DFT results

SrCa2Cu6 in P6/mmm by r²SCAN → cell volume (Z = 1) 181.9 Å³
rutile stannic oxide in P4$_{2}$/mnm, tetragonal by SevenNet-l3i5 (machine-learned potential) → unit cell volume (6 atoms) 75.66 Å³
BeGa2SiN4 in I-42m by r²SCAN → volume of the unit cell 157.6 Å³, number of formula units Z 2, volume per atom 9.848 Å³
Pt$_{3}$Ta$_{4}$ in P6/mmm, hexagonal by r²SCAN → cell volume (Z = 1) 117.5 Å³